DFT results

Formula; Method; Remark; Result
monolayer SnSe on Ag(111); r²SCAN+rVV10; -; "unrelaxed work of separation W_sep 0.865 J/m^2; vertical distance between the monolayer and the surface 2.73 angstrom; work function Φ of the contact 4.53 eV; VL shift on addition of the two-dimensional layer -0.396 eV"
monolayer HfS2 on Sb(01-12); r²SCAN+rVV10; -; "unrelaxed work of separation W_sep 0.356 J/m^2; work function Φ of the contact 4.309 eV"
monolayer MoSe2 on IrO2(110); r²SCAN+rVV10; -; "unrelaxed work of separation W_sep 0.513 J/m^2; vertical distance between the monolayer and the surface 2.246 angstrom; work function Φ of the contact 6.140 eV; VL shift on addition of the two-dimensional layer -0.852 eV"
Sn (100) contact to ML MoSSe (S side down); r²SCAN+rVV10; -; "unrelaxed work of separation W_sep 0.437 J/m^2; vertical distance between the monolayer and the surface 3.21 angstrom; work function Φ of the contact 4.22 eV; VL shift on addition of the two-dimensional layer -0.150 eV"
Zn (0001) contact to ML GeSe; r²SCAN+rVV10; -; "unrelaxed work of separation W_sep 0.587 J/m^2; vertical distance between the monolayer and the surface 3.00 angstrom; work function Φ of the contact 4.251 eV; VL shift on addition of the two-dimensional layer -0.097 eV"
IrO2 (110) contact to ML MoS2; r²SCAN+rVV10; -; "unrelaxed work of separation W_sep 0.685 J/m^2; vertical distance between the monolayer and the surface 2.05 angstrom; work function Φ of the contact 6.01 eV; VL shift on addition of the two-dimensional layer -0.708 eV"
monolayer WSSe (S side down) on NbN(100); r²SCAN+rVV10; -; "unrelaxed work of separation W_sep 1.151 J/m^2; vertical distance between the monolayer and the surface 2.744 angstrom; work function Φ of the contact 3.196 eV; VL shift on addition of the two-dimensional layer 0.639 eV"
VS2 contact to ML MoSe2; r²SCAN+rVV10; -; "unrelaxed work of separation W_sep 0.320 J/m^2; vertical distance between the monolayer and the surface 3.334 angstrom; work function Φ of the contact 5.664 eV; VL shift on addition of the two-dimensional layer -0.363 eV"
Co (10-10) contact to ML PtSe2; r²SCAN+rVV10; -; "unrelaxed work of separation W_sep 1.554 J/m^2; vertical distance between the monolayer and the surface 1.97 angstrom; work function Φ of the contact 4.797 eV; VL shift on addition of the two-dimensional layer 0.157 eV"
monolayer MoSe2 on Ru(0001); r²SCAN+rVV10; -; "unrelaxed work of separation W_sep 1.489 J/m^2; vertical distance between the monolayer and the surface 2.401 angstrom; work function Φ of the contact 5.070 eV; VL shift on addition of the two-dimensional layer -0.492 eV"
monolayer WSSe (S side down) on TiN(100); r²SCAN+rVV10; -; "unrelaxed work of separation W_sep 0.658 J/m^2; vertical distance between the monolayer and the surface 2.971 angstrom; work function Φ of the contact 2.860 eV; VL shift on addition of the two-dimensional layer 0.645 eV"
Ir (100) contact to ML GaS; r²SCAN+rVV10; the sheet didn't stay whole; "unrelaxed work of separation W_sep 1.971 J/m^2; vertical distance between the monolayer and the surface 2.172 angstrom; work function Φ of the contact 5.746 eV; VL shift on addition of the two-dimensional layer -1.139 eV"
Pd (100) contact to ML MoSe2; r²SCAN+rVV10; -; "unrelaxed work of separation W_sep 1.408 J/m^2; vertical distance between the monolayer and the surface 2.309 angstrom; work function Φ of the contact 5.169 eV; VL shift on addition of the two-dimensional layer -0.404 eV"
Ga (010) contact to ML Bi2Te3; r²SCAN+rVV10; -; "unrelaxed work of separation W_sep 0.675 J/m^2; vertical distance between the monolayer and the surface 2.49 angstrom; work function Φ of the contact 4.85 eV"
monolayer GaSe on In(101); r²SCAN+rVV10; -; "unrelaxed work of separation W_sep 0.321 J/m^2; vertical distance between the monolayer and the surface 3.359 angstrom; work function Φ of the contact 3.907 eV; VL shift on addition of the two-dimensional layer 0.031 eV"
monolayer MoS2 on Sn(100); r²SCAN+rVV10; -; "unrelaxed work of separation W_sep 0.405 J/m^2; vertical distance between the monolayer and the surface 3.291 angstrom; work function Φ of the contact 4.237 eV; VL shift on addition of the two-dimensional layer 0.432 eV"